Calculated properties

compound & space group & functional & result \\
\hline
HfPdPb & F-43m & DFT-PBEsol & lowest zone-centre optic mode frequency (negative when imaginary) 127.7 cm⁻¹; average linear thermal expansion coefficient at 300 K 8.504 ppm/K; mean Gruneisen parameter ⟨γ⟩ (300 K) 1.730; C$_p$(300 K) 73.35 J/(mol K); entropy at 298.15 K 119.64 J/(mol K); linear birefringence (e-ray index minus o-ray index) 0.000 \\
antiperovskite CdCNi3 & Pm-3m & DFT-PBEsol & lowest zone-centre optic mode frequency (negative when imaginary) 126.8 cm⁻¹; average linear thermal expansion coefficient at 300 K 9.398 ppm/K; mean Gruneisen parameter ⟨γ⟩ (300 K) 1.807; C$_p$(300 K) 111.20 J/(mol K); entropy at 298.15 K 144.20 J/(mol K) \\